When SrCaGe in Pnma, No. 62 is calculated with r2SCAN + SOC (remark: The undoped crystal's own electrons and holes change the coefficient by 10 μV/K or more up to 10¹⁸ per cm³ at 600 K and up to 10¹⁹ at 900 K, and the second set's often at heavier doping and lower temperature too. Those values, of which some even have their sign reversed, hang on the gap, and on giving electrons and holes the same relaxation time. r2SCAN usually makes a gap too narrow), the undoped a-axis Seebeck coefficient at 600 K is 176 μV K⁻¹, the undoped b-axis Seebeck coefficient at 600 K is -454 μV K⁻¹, the undoped b-axis Seebeck coefficient at 900 K is -323 μV K⁻¹, the undoped thermopower at 600 K with ∇T along c is -610 μV K⁻¹ and the undoped thermopower at 900 K with ∇T along c is -446 μV K⁻¹.
When Ba₃Te₂Se in Immm, No. 71 is calculated with r2SCAN + SOC, the undoped a-axis Seebeck coefficient at 900 K is -379 μV K⁻¹, the undoped b-axis Seebeck coefficient at 900 K is -367 μV K⁻¹ and the undoped thermopower at 900 K with ∇T along c is -408 μV K⁻¹.
When 1T-PtS2 in P-3m1 is calculated with r2SCAN + SOC (remark: The undoped crystal's own electrons and holes change the coefficient by 10 μV/K or more up to 10¹⁸ per cm³ at 600 K and up to 10¹⁹ at 900 K, and the second set's often at heavier doping and lower temperature too. Those values, of which some even have their sign reversed, hang on the gap, and on giving electrons and holes the same relaxation time. r2SCAN usually makes a gap too narrow. HSE06 gives these bands a gap of 1.29 eV), the undoped a-axis Seebeck coefficient at 600 K is -253 μV K⁻¹, the undoped a-axis Seebeck coefficient at 900 K is -152 μV K⁻¹, the undoped thermopower at 600 K with ∇T along c is -270 μV K⁻¹ and the undoped thermopower at 900 K with ∇T along c is -225 μV K⁻¹.
When AgCd₂InS₄ in I4̄2m, No. 121 is calculated with r2SCAN + SOC (remark: The undoped crystal's own electrons and holes change the coefficient by 10 μV/K or more up to 10¹⁸ per cm³ at 900 K, and the second set's often at heavier doping and lower temperature too. Those values hang on the gap, and on giving electrons and holes the same relaxation time. r2SCAN usually makes a gap too narrow. HSE06 gives these bands a gap of 1.77 eV), the intrinsic thermopower at 600 K is -712 μV K⁻¹ and the intrinsic thermopower at 900 K is -477 μV K⁻¹.
We ran r2SCAN + SOC on SrYAuTe₃ in P2₁/m, No. 11 (remark: The undoped crystal's own electrons and holes change the coefficient by 10 μV/K or more up to 10¹⁸ per cm³ at 600 K and up to 10¹⁹ at 900 K, and the second set's often at heavier doping and lower temperature too. Those values hang on the gap, and on giving electrons and holes the same relaxation time. r2SCAN usually makes a gap too narrow. HSE06 gives these bands a gap of 0.79 eV) and found that its Seebeck coefficient along the most conductive principal axis at room temperature without doping is 348 μV K⁻¹, its Seebeck coefficient along the most conductive principal axis at 600 K without doping is 167 μV K⁻¹, its Seebeck coefficient along the most conductive principal axis at 900 K without doping is 94 μV K⁻¹, its intrinsic S at room temperature along the principal axis with the second-largest σ is -580 μV K⁻¹, its intrinsic S at T = 600 K along the principal axis with the second-largest σ is -380 μV K⁻¹ and its intrinsic S at T = 900 K along the principal axis with the second-largest σ is -315 μV K⁻¹.
We ran r2SCAN+U + SOC on hexagonal SrNiO3 in P63/mmc and found that its intrinsic thermopower at 900 K is -77 μV K⁻¹.
We ran HSE06 + SOC on Sb₂Se₃ in P2₁/m, No. 11 and found that its Seebeck coefficient along the most conductive principal axis at 900 K without doping is 30 μV K⁻¹.
We ran r2SCAN + SOC on CdC₆O₄Cl₂·3H₂O in C2/c, No. 15 (remark: The undoped crystal's own electrons and holes change the coefficient by 10 μV/K or more up to 10¹⁸ per cm³ at 900 K, and the second set's often at heavier doping and lower temperature too. Those values hang on the gap, and on giving electrons and holes the same relaxation time. r2SCAN usually makes a gap too narrow. HSE06 gives these bands a gap of 2.11 eV; The holes are so heavy that they may hop rather than move in bands, which the calculation assumes) and found that its intrinsic thermopower at 900 K is 321 μV K⁻¹.
We ran r2SCAN + SOC on BaSe₂ in C2/c, No. 15 (remark: The undoped crystal's own electrons and holes change the coefficient by 10 μV/K or more up to 10¹⁹ per cm³ at 900 K, and the second set's often at heavier doping and lower temperature too. Those values, of which some even have their sign reversed, hang on the gap, and on giving electrons and holes the same relaxation time. r2SCAN usually makes a gap too narrow. HSE06 gives these bands a gap of 1.58 eV) and found that its intrinsic thermopower at 600 K is -746 μV K⁻¹ and its intrinsic thermopower at 900 K is -550 μV K⁻¹.
We ran HSE06 + SOC on Sr₂Pb in Pnma, No. 62 and found that its intrinsic thermopower at room temperature is -146 μV K⁻¹, its intrinsic thermopower at 600 K is -111 μV K⁻¹ and its intrinsic thermopower at 900 K is -129 μV K⁻¹.
When ordered Mg₀.₄Cd₀.₆Se in I4̄m2, No. 119 is calculated with r2SCAN + SOC, the intrinsic thermopower at 900 K is -777 μV K⁻¹.
We ran r2SCAN + SOC on CaBe₂As₂ in P3̄m1, No. 164 (remark: The undoped crystal's own electrons and holes change the coefficient by 10 μV/K or more up to 10¹⁸ per cm³ at 900 K, and the second set's often at heavier doping and lower temperature too. Those values hang on the gap, and on giving electrons and holes the same relaxation time. r2SCAN usually makes a gap too narrow. HSE06 gives these bands a gap of 1.14 eV) and found that its intrinsic thermopower at 600 K is -1 μV K⁻¹ and its intrinsic thermopower at 900 K is -34 μV K⁻¹.
When ordered GeTe₀.₇₅Se₀.₂₅ in R3m, No. 160 is calculated with r2SCAN + SOC (remark: The undoped crystal's own electrons and holes change the coefficient by 10 μV/K or more up to 10¹⁹ per cm³ at 600 K and up to 10²⁰ at 900 K, and the second set's often at heavier doping and lower temperature too. Those values hang on the gap, and on giving electrons and holes the same relaxation time. r2SCAN usually makes a gap too narrow. HSE06 gives these bands a gap of 0.42 eV), the intrinsic thermopower at room temperature is 173 μV K⁻¹, the intrinsic thermopower at 600 K is 138 μV K⁻¹ and the intrinsic thermopower at 900 K is 115 μV K⁻¹.
We ran HSE06 + SOC on BaCaZnSb₂ in Cmc2₁, No. 36 and found that its undoped thermopower at room temperature with ∇T along c is 437 μV K⁻¹, its undoped thermopower at 600 K with ∇T along c is 243 μV K⁻¹ and its undoped thermopower at 900 K with ∇T along c is 187 μV K⁻¹.
When SrCaMg2Sn2 in P3m1 is calculated with r2SCAN + SOC (remark: The undoped crystal's own electrons and holes change the coefficient by 10 μV/K or more up to 10²⁰ per cm³ at 300 K, up to 10²⁰ at 600 K and up to 10²⁰ at 900 K, and the second set's often at heavier doping and lower temperature too. Those values, of which some even have their sign reversed, hang on the overlap, and on giving electrons and holes the same relaxation time. r2SCAN can close a real gap. HSE06 gives these bands no gap), the undoped a-axis Seebeck coefficient at room temperature is -40 μV K⁻¹, the undoped a-axis Seebeck coefficient at 600 K is -67 μV K⁻¹, the undoped a-axis Seebeck coefficient at 900 K is -82 μV K⁻¹, the undoped thermopower at room temperature with ∇T along c is 11 μV K⁻¹, the undoped thermopower at 600 K with ∇T along c is 23 μV K⁻¹ and the undoped thermopower at 900 K with ∇T along c is 33 μV K⁻¹.
When Ag₆CrSiO₈ in I4₁/amd, No. 141 is calculated with r2SCAN + SOC (remark: The undoped crystal's own electrons and holes change the coefficient by 10 μV/K or more up to 10²⁰ per cm³ at 300 K, up to 10²⁰ at 600 K and up to 10²¹ at 900 K, and the second set's often at heavier doping and lower temperature too. Those values, of which some even have their sign reversed, hang on the gap, and on giving electrons and holes the same relaxation time. r2SCAN can close a real gap. HSE06 gives these bands a gap of 0.68 eV), the undoped a-axis Seebeck coefficient at room temperature is -31 μV K⁻¹, the undoped a-axis Seebeck coefficient at 600 K is -51 μV K⁻¹, the undoped a-axis Seebeck coefficient at 900 K is -73 μV K⁻¹, the undoped thermopower at room temperature with ∇T along c is -24 μV K⁻¹, the undoped thermopower at 600 K with ∇T along c is -33 μV K⁻¹ and the undoped thermopower at 900 K with ∇T along c is -52 μV K⁻¹.
When ZnWO₄ in P2₁/c, No. 14 is calculated with r2SCAN + SOC (remark: The undoped crystal's own electrons and holes change the coefficient by 10 μV/K or more up to 10¹⁸ per cm³ at 900 K, and the second set's often at heavier doping and lower temperature too. Those values hang on the gap, and on giving electrons and holes the same relaxation time. r2SCAN usually makes a gap too narrow. HSE06 gives these bands a gap of 2.03 eV), the intrinsic thermopower at 600 K is -257 μV K⁻¹ and the intrinsic thermopower at 900 K is -216 μV K⁻¹.
We ran r2SCAN + SOC on ordered Ba₀.₅Ca₀.₅As in P6̄m2, No. 187 (remark: The undoped crystal's own electrons and holes change the coefficient by 10 μV/K or more up to 10¹⁸ per cm³ at 300 K, up to 10¹⁹ at 600 K and up to 10²⁰ at 900 K, and the second set's often at heavier doping and lower temperature too. Those values, of which some even have their sign reversed, hang on the gap, and on giving electrons and holes the same relaxation time. r2SCAN usually makes a gap too narrow. HSE06 gives these bands a gap of 0.44 eV) and found that its intrinsic thermopower at room temperature is -183 μV K⁻¹, its intrinsic thermopower at 600 K is -137 μV K⁻¹ and its intrinsic thermopower at 900 K is -128 μV K⁻¹.
When Ba₃(BO₃)P in P6₃/mmc, No. 194 is calculated with r2SCAN + SOC, the undoped a-axis Seebeck coefficient at 900 K is -529 μV K⁻¹ and the undoped thermopower at 900 K with ∇T along c is 518 μV K⁻¹.
When Ag2Al2Te3S in C2 is calculated with r2SCAN + SOC, the Seebeck coefficient along the most conductive principal axis at 900 K without doping is -620 μV K⁻¹, the intrinsic S at T = 900 K along the principal axis with the second-largest σ is -725 μV K⁻¹ and the 900 K undoped thermopower along the axis of third-highest σ is -704 μV K⁻¹.
When BiRuSe in P2₁/c, No. 14 is calculated with r2SCAN + SOC (remark: The undoped crystal's own electrons and holes change the coefficient by 10 μV/K or more up to 10¹⁹ per cm³ at 600 K and up to 10²⁰ at 900 K, and the second set's often at heavier doping and lower temperature too. Those values, of which some even have their sign reversed, hang on the gap, and on giving electrons and holes the same relaxation time. r2SCAN usually makes a gap too narrow. HSE06 gives these bands a gap of 0.80 eV), the intrinsic thermopower at room temperature is -8 μV K⁻¹, the intrinsic thermopower at 600 K is -110 μV K⁻¹ and the intrinsic thermopower at 900 K is -144 μV K⁻¹.
When BaGe₂As₂ in P4₂mc, No. 105 is calculated with HSE06 + SOC, the intrinsic thermopower at 600 K is -13 μV K⁻¹ and the intrinsic thermopower at 900 K is -4 μV K⁻¹.
When ordered Ba₀.₅Sr₁.₅Ge in Pmc2₁, No. 26 is calculated with HSE06 + SOC, the undoped thermopower at room temperature with ∇T along c is -526 μV K⁻¹, the undoped thermopower at 600 K with ∇T along c is -228 μV K⁻¹ and the undoped thermopower at 900 K with ∇T along c is -177 μV K⁻¹.
When SrCuSb in P6₃/mmc, No. 194 is calculated with HSE06 + SOC, the undoped a-axis Seebeck coefficient at room temperature is 258 μV K⁻¹, the undoped a-axis Seebeck coefficient at 600 K is 107 μV K⁻¹, the undoped a-axis Seebeck coefficient at 900 K is 68 μV K⁻¹, the undoped thermopower at room temperature with ∇T along c is 50 μV K⁻¹, the undoped thermopower at 600 K with ∇T along c is 3 μV K⁻¹ and the undoped thermopower at 900 K with ∇T along c is -17 μV K⁻¹.
We ran r2SCAN + SOC on Cu₂O in Imma, No. 74 (remark: The undoped crystal's own electrons and holes change the coefficient by 10 μV/K or more up to 10²⁰ per cm³ at 300 K, up to 10²¹ at 600 K and up to 10²¹ at 900 K, and the second set's often at heavier doping and lower temperature too. Those values, of which some even have their sign reversed, hang on the overlap, and on giving electrons and holes the same relaxation time. r2SCAN can close a real gap. HSE06 gives these bands a gap of 0.80 eV) and found that its undoped a-axis Seebeck coefficient at room temperature is -62 μV K⁻¹, its undoped a-axis Seebeck coefficient at 600 K is -65 μV K⁻¹, its undoped a-axis Seebeck coefficient at 900 K is -67 μV K⁻¹, its undoped b-axis Seebeck coefficient at room temperature is -70 μV K⁻¹, its undoped b-axis Seebeck coefficient at 600 K is -77 μV K⁻¹ and its undoped b-axis Seebeck coefficient at 900 K is -78 μV K⁻¹.
When Hf2ZrNiPd3As4 in Pm is calculated with r2SCAN + SOC (remark: The undoped crystal's own electrons and holes change the coefficient by 10 μV/K or more up to 10²⁰ per cm³ at 300 K, up to 10²¹ at 600 K and up to 10²¹ at 900 K, and the second set's often at heavier doping and lower temperature too. Those values, of which some even have their sign reversed, hang on the overlap, and on giving electrons and holes the same relaxation time. r2SCAN can close a real gap. HSE06 gives these bands no gap), the 300 K undoped thermopower along the axis of third-highest σ is -23 μV K⁻¹, the 600 K undoped thermopower along the axis of third-highest σ is -34 μV K⁻¹ and the 900 K undoped thermopower along the axis of third-highest σ is -51 μV K⁻¹.
When Ge₂Sb₂Se₅ in P3̄m1, No. 164 is calculated with HSE06 + SOC, the undoped a-axis Seebeck coefficient at room temperature is -65 μV K⁻¹, the undoped thermopower at room temperature with ∇T along c is 219 μV K⁻¹, the undoped thermopower at 600 K with ∇T along c is 279 μV K⁻¹ and the undoped thermopower at 900 K with ∇T along c is 242 μV K⁻¹.
We ran r2SCAN + SOC on Cu₂HfTe₃ in C2/m, No. 12 (remark: The undoped crystal's own electrons and holes change the coefficient by 10 μV/K or more up to 10¹⁹ per cm³ at 300 K, up to 10¹⁹ at 600 K and up to 10²⁰ at 900 K, and the second set's often at heavier doping and lower temperature too. Those values, of which some even have their sign reversed, hang on the gap, and on giving electrons and holes the same relaxation time. r2SCAN usually makes a gap too narrow. HSE06 gives these bands a gap of 0.41 eV) and found that its 300 K undoped thermopower along the axis of third-highest σ is 63 μV K⁻¹, its 600 K undoped thermopower along the axis of third-highest σ is 120 μV K⁻¹ and its 900 K undoped thermopower along the axis of third-highest σ is 104 μV K⁻¹.
We ran r2SCAN + SOC on BaPdS₂ in Cmcm, No. 63 (remark: The undoped crystal's own electrons and holes change the coefficient by 10 μV/K or more up to 10¹⁸ per cm³ at 300 K, up to 10¹⁹ at 600 K and up to 10²⁰ at 900 K, and the second set's often at heavier doping and lower temperature too. Those values, of which some even have their sign reversed, hang on the gap, and on giving electrons and holes the same relaxation time. r2SCAN usually makes a gap too narrow. HSE06 gives these bands a gap of 1.19 eV) and found that its undoped a-axis Seebeck coefficient at room temperature is -404 μV K⁻¹, its undoped a-axis Seebeck coefficient at 600 K is -329 μV K⁻¹, its undoped a-axis Seebeck coefficient at 900 K is -329 μV K⁻¹, its undoped b-axis Seebeck coefficient at room temperature is -626 μV K⁻¹, its undoped b-axis Seebeck coefficient at 600 K is -386 μV K⁻¹ and its undoped b-axis Seebeck coefficient at 900 K is -314 μV K⁻¹.
We ran r2SCAN + SOC on WC-type NbN (remark: The undoped crystal's own electrons and holes change the coefficient by 10 μV/K or more up to 10²⁰ per cm³ at 300 K, up to 10²¹ at 600 K and up to 10²¹ at 900 K, and the second set's often at heavier doping and lower temperature too. Those values hang on the overlap, and on giving electrons and holes the same relaxation time. r2SCAN can close a real gap. HSE06 gives these bands no gap) and found that its undoped a-axis Seebeck coefficient at room temperature is 27 μV K⁻¹, its undoped a-axis Seebeck coefficient at 600 K is 45 μV K⁻¹, its undoped a-axis Seebeck coefficient at 900 K is 56 μV K⁻¹, its undoped thermopower at room temperature with ∇T along c is 37 μV K⁻¹, its undoped thermopower at 600 K with ∇T along c is 62 μV K⁻¹ and its undoped thermopower at 900 K with ∇T along c is 75 μV K⁻¹.
When Ag3SnP7 in P21/m is calculated with HSE06 + SOC, the intrinsic thermopower at 600 K is -209 μV K⁻¹ and the intrinsic thermopower at 900 K is -127 μV K⁻¹.
We ran r2SCAN + SOC on Cu₂WSe₄ in P4̄2m, No. 111 (remark: The undoped crystal's own electrons and holes change the coefficient by 10 μV/K or more up to 10¹⁸ per cm³ at 900 K, and the second set's often at heavier doping and lower temperature too. Those values hang on the gap, and on giving electrons and holes the same relaxation time. r2SCAN usually makes a gap too narrow. HSE06 gives these bands a gap of 1.59 eV) and found that its intrinsic thermopower at 600 K is 58 μV K⁻¹ and its intrinsic thermopower at 900 K is 44 μV K⁻¹.